DFT results

## hexagonal LuCuO2 (P63/mmc)
DFT (PBE) results
cell volume V: 119.1 Å³
number of atoms in the cell: 8

## orthorhombic Mn2VO5 (Pnma)
r²SCAN+U results
cell volume V (32 atoms): 393.6 Å³

## trigonal BaCaPt2Ga2 (P-3m1)
DFT (r2SCAN) results
cell volume V: 140.9 Å³
number of formula units Z: 1

## orthorhombic RbSnH3 (Pnma)
DFT (r2SCAN) results
cell volume V: 420.6 Å³
number of atoms in the cell: 20
volume per atom: 21.03 Å³

## rhombohedral PtAu (R-3m)
DFT (LDA) results
cell volume V (hexagonal axes, Z = 3): 93.30 Å³
volume per atom: 15.55 Å³

## ErGa (Cmcm)
DFT (r2SCAN) results
cell volume V (8 atoms): 183.3 Å³
volume per atom: 22.91 Å³

## rhombohedral CsIO3 (R3m)
AM05 results
cell volume V (hexagonal axes, Z = 3): 316.2 Å³

## tetragonal SrAlSi3 (I4mm)
DFT (PBEsol) results
cell volume V: 198.7 Å³
number of formula units Z: 2

## L12 LuPd3
DFT (PBE) results
cell volume V: 68.36 Å³
number of atoms in the cell: 4
volume per atom: 17.09 Å³

## K2RhO2F (P-3m1)
BEEF-vdW results
cell volume V (Z = 1): 89.11 Å³

## CaCe3P4 (Cmmm)
DFT (r2SCAN) results
cell volume V (Z = 2): 407.7 Å³

## cubic NaSrTiBiO6 (F-43m)
DFT (PBEsol) results
cell volume V (40 atoms): 515.0 Å³

## trigonal BaAg2S2 (P-3m1)
DFT (r2SCAN) results
cell volume V (Z = 1): 120.5 Å³

## monoclinic Sr2Ca6SiGe3 (Pm)
DFT (PBEsol) results
cell volume V: 341.0 Å³
number of atoms in the cell: 12

## Cs2K2Na4TeSe3 (Pm)
hybrid DFT (HSE06) results
cell volume V (12 atoms): 400.9 Å³
volume per atom: 33.41 Å³

## Cu2InAlS3Te (P1)
hybrid DFT (HSE06) results
cell volume V: 176.4 Å³
number of formula units Z: 1

## monoclinic SrCa5P3At3 (Cm)
DFT (PBEsol) results
cell volume V: 732.3 Å³
number of atoms in the cell: 24

## triclinic Hf8AlGa3S2 (P1)
DFT (r2SCAN) results
cell volume V: 261.5 Å³
number of formula units Z: 1
volume per atom: 18.68 Å³

## orthorhombic TaAu3 (Pmmn)
DFT (PBEsol) results
cell volume V (Z = 2): 135.2 Å³

## Zr6N (P-31m)
DFT (r2SCAN) results
cell volume V: 144.9 Å³
number of formula units Z: 1

## monoclinic CaYAgS3 (C2/m)
hybrid DFT (HSE06) results
cell volume V (24 atoms): 530.8 Å³

## orthorhombic Zn(OH)F (Pnma)
r²SCAN+rVV10 results
cell volume V (Z = 4): 146.7 Å³

## BiInGe3Te5 (R3m)
r²SCAN+rVV10 results
cell volume V (hexagonal axes, Z = 3): 873.0 Å³
volume per atom: 29.10 Å³

## tetragonal U3Si2C2 (I4/mmm)
DFT (PBEsol) results
cell volume V (Z = 2): 214.9 Å³
volume per atom: 15.35 Å³